HSE06 hybrid DFT run on monoclinic C16H6O8Zn2 (001) (space group C2/c, #15), terminated by 2 H over Zn, from the bulk band edges finished: surface ionization energy = 7.27 eV
r2SCAN meta-GGA run on Ti4GeSi7 (space group I212121) finished: highest mode slope = 4.7 cm-1/GPa, highest mode Gruneisen parameter = 1.56, least Gruneisen parameter of modes from 50 cm-1 = 1.0, bulk modulus = 143 GPa
r²SCAN+rVV10 run on Nb2MoS6 (space group C2/m) finished: interband ε2 (3 eV) = 4.3, interband ε2 (5 eV) = 12
r²SCAN+rVV10 run on triclinic C11H12F6 (space group P-1, #2) finished: energy of formation = -0.58 eV/atom
r²SCAN+U run on alpha-MnMoO4-type CrVO4 (space group C2/m, #12) finished: largest spin moment within a sphere = 2.34 μB; vs lab value: CrVO4 (Cmcm): ordered moment 2.1 μB (for Cr, 4.2 K)
r2SCAN meta-GGA run on monoclinic MnPd8Zn2 (space group C2/m, #12) finished: log moment slope with log volume = 0.20, hydrostatic bulk modulus = 163 GPa
r2SCAN meta-GGA run on tetragonal PtZnGa (space group P4_2/mmc, #131) finished: resistivity times mean free path along worst axis = 10.6 ×10⁻¹⁶ Ω m²
r²SCAN+rVV10 run on tetragonal Cs2AgAuBr2Cl4 (space group I4/mmm, #139) finished: energy above hull = 13 meV/atom, cohesive energy = 2.94 eV/atom, density = 4.81 g/cm³, formation energy with spin-orbit coupling = -1.270 eV/atom
HISS run on rhombohedral Sc4Pt2AgZn (11-20) (space group R-3m, #166), 11.6 Å thin film finished: work function = 3.82 eV
r2SCAN meta-GGA run on Mg4IrAg2 (space group R-3m) finished: plasma frequency = 5.30 eV, rms Fermi velocity = 7.05 ×10⁵ m/s, resistivity times mean free path = 12.8 ×10⁻¹⁶ Ω m², lowest plasma frequency = 4.49 eV, highest plasma frequency = 5.67 eV, resistivity times mean free path along best axis = 11.6 ×10⁻¹⁶ Ω m²
r2SCAN meta-GGA run on orthorhombic WCoNi (space group Imm2, #44) finished: states at the Fermi level per eV per atom of its element (W 5d) = 0.36, states at the Fermi level per eV per atom of its element (Co 3d) = 0.19, states at the Fermi level per eV per atom of its element (Ni 3d) = 0.21
MACE-MPA-0 (machine-learned potential) run on tetragonal MgFe2Pd9 (space group I4/mmm, #139), ordered I4/mmm structure with 67% unlike-atom pairs finished: volume = 15.1 Å³/atom
r2SCAN meta-GGA run on K3ReTeO8 (space group R3m) finished: electrons per atom (filled shells, Te 5p) = 1.4, band centre from the valence band top (filled shells, Te 5p) = -3.54 eV, electrons per atom (filled shells, O 2p) = 4.9, band centre from the valence band top (filled shells, O 2p) = -2.07 eV
PBEsol+DMFT run on tetragonal Co4Au5 (space group I4/mmm, #139) finished: largest lasting moment of a d shell in the paramagnet = 1.650 μB, largest instantaneous moment of a d shell = 1.874 μB
r²SCAN+rVV10 run on trigonal In8Te (space group P-3m1, #164) finished: bulk modulus = 41 GPa
revTPSS run on monoclinic Ba2ZnGa (space group P2_1/m, #11) finished: volume = 33.4 Å³/atom